r²SCAN+U gives Zn2Mn2Nb2O9 (No. 165) a mass per unit volume of 5.54 g/cm3 and an energy above the lowest-energy combination of other phases of 21 meV atom⁻¹. r²SCAN+rVV10 gives BiSc3Te2 (No. 139) a cell volume per atom of 25.7 Å^3/atom. DFT (r2SCAN) predicts that CaMgPd2Ge2 (P-3m1) has a modulus of elasticity in shear of 35.9 GPa, a Young's modulus (Y) of 93.6 GPa, a Poisson coefficient of 0.30, a mass per unit volume of 6.18 g/cm3, a bulk modulus under hydrostatic loading of 75.8 GPa and an A^U of 1.5. SOGGA predicts that neutral Cu in an interstitial position in Ga6N5Sb (No. 6) (24 atoms per supercell, pure elements as reference) (remark: doubtful: it includes the strain energy of another functional's geometry) has a defect formation energy of 2.45 eV. r²SCAN+rVV10 gives CaIn3Bi4 (No. 12) an incompressibility of 46 GPa. r²SCAN+D3(BJ) gives H4NI (No. 129) a lowest zone-centre optic mode frequency (negative when imaginary) of 50.93 1/cm. hybrid DFT (HSE06) predicts that the (0001) surface of InGeTe3 (P-31m) (ending in 3 Te over Ge, from the bulk band edges) has a surface electron affinity (EA) of 4.55 eV. DFT (PBEsol) predicts that rhombohedral KNbO3 (R3m) (-3% biaxial strain in the (11-20) plane) has a conduction-band effective mass of 0.43 m_e. EAM (force field) predicts that L21 TiCu2Al (uniaxially strained by -3% along [110]) (remark: without LO-TO splitting) has a highest Γ-point phonon frequency of 268 1/cm. DFT (r2SCAN) predicts that EuNi2B2C (No. 139) has a magnitude of the B quadrupole coupling constant of 1.29 MHz, a highest-frequency B NQR line of 0.646 MHz, an electric field gradient Vzz at C of -2.08 ×10²¹ V/m² and a ηQ(C) of 0.02. DFT (r2SCAN) predicts that Zr5TaC6 (No. 12) has a ρλ product along the least favorable axis of 19.5 ×10⁻¹⁶ Ω m². hybrid DFT (HSE06) predicts that an Al-for-Ti substitution paired with a Nb-for-Ti substitution in anatase (titanium dioxide) has an association energy (Fermi level in the middle of the gap, positive if bound) of 0.12 eV, an association energy (Fermi level at the conduction band minimum, positive if bound) of 0.12 eV and an association energy (neutral defects, positive if bound) of 3.02 eV. r²SCAN+rVV10 with HSE06 band edges gives a F-for-S substitution in hafnium trisulfide (No. 63) (Wyckoff position 4c at (0, 0.72, 0.25)) a charge-state transition level (+1/−1) referenced to the VBM of 1.24 eV and a charge-state transition level (+1/−1) under the CBM of 0.56 eV. DFT (r2SCAN) gives Cu2SbTe (No. 187) a modulus of elasticity in shear of 25.8 GPa, a Young's modulus (Y) of 70.2 GPa, a Poisson coefficient of 0.36, a mass per unit volume of 7.83 g/cm3, a bulk modulus under hydrostatic loading of 84.6 GPa and an A^U of 0.04. DFT (r2SCAN) gives ScTiN2 (R-3m) a Fermi-level density of states of 0.32 per eV per atom. DFT (r2SCAN) gives K2LaBiS4 (No. 10) a conduction-band effective mass of 0.44 m_e.